Calculated properties

Calculations on AlPtGe (F-43m, no. 216) with AM05 yield a cell volume of 207.0 Å³ and a number of atoms in the cell of 12.
Calculations on SiGe5P8 (Pm, no. 6) with DFT (LDA) yield a cell volume of 307.4 Å³, a number of formula units Z of 1 and a volume per atom of 21.96 Å³.
Calculations on NbScSe4 (P-6m2, no. 187) with optB88-vdW yield a cell volume of 143.2 Å³ and a number of formula units Z of 1.
With r2SCAN+U, we obtain for Nb8Co7BiSr16O48 (P-1, no. 2) a cell volume (Z = 1) of 1013 Å³ and a volume per atom of 12.66 Å³.
Calculations on Cu2AgNi (P4/mmm, no. 123) with MACE-MPA-0 (machine-learned potential) yield a cell volume (4 atoms) of 52.84 Å³.
With DFT (LDA), we obtain for SbInF6 (R-3) (remark: doubtful: it relaxed to a cell whose proportions differ from the given one's by over 8%) a cell volume (hexagonal axes) of 332.0 Å³ and a number of atoms in the cell of 24.
With CHGNet 0.3.0+D3(BJ) (machine-learned potential), we obtain for Mo2ZrHfO8 (P2/m, no. 10) a cell volume of 128.7 Å³, a number of atoms in the cell of 12 and a volume per atom of 10.72 Å³.
With r2SCAN+rVV10, we obtain for calcium selenate (I41/amd, no. 141) a cell volume (Z = 4) of 324.7 Å³.
With EAM (force field), we obtain for Au2PtNi (P2/m, no. 10) a cell volume of 59.92 Å³ and a number of formula units Z of 1.
Calculations on Ga2Pd2Ge (P-3m1, no. 164) with hybrid DFT (HSE06) yield a cell volume of 82.86 Å³, a number of atoms in the cell of 5 and a volume per atom of 16.57 Å³.
With PET-OMAD-S (machine-learned potential), we obtain for β-Ga2Se3 (Cc) a cell volume (Z = 4) of 486.1 Å³.
Calculations on half-Heusler IrZrAs with PET-OMAD-S (machine-learned potential) yield a cell volume of 227.4 Å³ and a number of formula units Z of 4.
Calculations on Al3P2As (Pmn21, no. 31) with DFT-PBE yield a cell volume (Z = 2) of 260.5 Å³ and a volume per atom of 21.71 Å³.
With PET-MAD-S 1.6 (machine-learned potential), we obtain for Cs2BaI4 (C2/m) a cell volume of 732.6 Å³, a number of atoms in the cell of 14 and a volume per atom of 52.33 Å³.
With HSE06+D3, we obtain for HfCoS3 (P-3m1, no. 164) a cell volume of 203.9 Å³ and a number of formula units Z of 2.
Calculations on Rb6CaF8 (Fm-3m) with DFT (r2SCAN) yield a cell volume of 1378 Å³, a number of formula units Z of 4 and a volume per atom of 22.97 Å³.
Calculations on NaBaGeTaO6 (F-43m, no. 216) with DFT (r2SCAN) yield a cell volume (Z = 4) of 477.2 Å³.
With PET-OMAD-S (machine-learned potential), we obtain for Pd3Au2In2Sn (R3m) a cell volume (hexagonal axes, Z = 3) of 447.7 Å³ and a volume per atom of 18.66 Å³.
With DFT (LDA), we obtain for SnSTe (R3m) a cell volume (hexagonal axes, 9 atoms) of 226.2 Å³.
With DFT-PBE, we obtain for Ga6FeLu2 (Fm-3m, no. 225) a cell volume of 641.2 Å³ and a number of formula units Z of 4.
Calculations on magnesium germanium nitride (R3m, no. 160) with rev-vdW-DF2 yield a cell volume (hexagonal axes, 12 atoms) of 145.7 Å³.
Calculations on Cd2Ba (Fd-3m, no. 227) with DFT (r2SCAN) yield a cell volume of 731.8 Å³, a number of atoms in the cell of 24 and a volume per atom of 30.49 Å³.
With r2SCAN+rVV10, we obtain for ReLiCl6 (C2/m, no. 12) a cell volume of 364.8 Å³ and a number of formula units Z of 2.
With MACE-MPA-0 (machine-learned potential), we obtain for Ti3TaSi2Ge2 (Pmmm, no. 47) a cell volume (8 atoms) of 126.2 Å³.
With DFT-PBEsol, we obtain for AgIr5 (P4/mmm, no. 123) a cell volume of 86.87 Å³ and a number of formula units Z of 1.
Calculations on Ga3InP2As2 (Cm, no. 8) with DFT (r2SCAN) yield a cell volume of 364.7 Å³ and a number of formula units Z of 2.
With PET-MAD-S 1.6 (machine-learned potential), we obtain for SnSi3Ge4 (P-43m, no. 215) a cell volume of 184.7 Å³, a number of atoms in the cell of 8 and a volume per atom of 23.09 Å³.
With GFN1-xTB (tight binding), we obtain for SiGe (Imm2) a cell volume (8 atoms) of 194.3 Å³.
Calculations on CsRbPtP2 (Cmcm) with DFT (r2SCAN) yield a cell volume (Z = 4) of 621.6 Å³.
With MACE-MPA-0 (machine-learned potential), we obtain for InNi3Si2 (P6/mmm, no. 191) a cell volume (Z = 1) of 85.69 Å³.
Calculations on Bi2CdBa2 (Cmc21, no. 36) with r2SCAN+rVV10 yield a cell volume (Z = 4) of 786.8 Å³.
With SevenNet-l3i5 (machine-learned potential), we obtain for Fe3Pd3CoMn (Pmm2, no. 25) a cell volume of 108.3 Å³ and a number of formula units Z of 1.